First-principles data

CsSi$_3$As$_3$ (Pmn2$_1$, orthorhombic) by r2SCAN+rVV10 → unit-cell volume (Z = 2) 378.8 Å³, volume per atom 27.06 Å³
lanthanum aluminum sulfide LaAlS$_2$ (Pmn2$_1$, orthorhombic) by mBEEF → volume of the conventional unit cell 176.1 Å³, number of atoms in the cell 8
Tl$_2$TeI$_6$ (P2$_1$/c, monoclinic) by r2SCAN0 → volume of the conventional unit cell (Z = 2) 761.4 Å³, volume per atom 42.30 Å³
nickel beryllium boride Ni$_3$Be$_4$B$_3$ (P6$_3$mc, hexagonal) by DFT (PBE) → unit cell volume (Z = 2) 158.4 Å³
intermetallic In$_2$AlGa$_5$ (Fmmm, orthorhombic) by DFT (PBE) → unit cell volume 664.1 Å³, number of formula units Z 4
Si$_2$CGe (R3m, rhombohedral) by HSE06 hybrid DFT → cell volume (hexagonal axes, 24 atoms) 363.2 Å³
intermetallic Zr$_3$Pd$_5$ (P4/mmm, tetragonal) by r2SCAN meta-GGA → conventional cell volume (Z = 1) 140.5 Å³
rhombohedral NiSe by r2SCAN meta-GGA → conventional cell volume (hexagonal axes) 287.6 Å³, number of atoms in the cell 18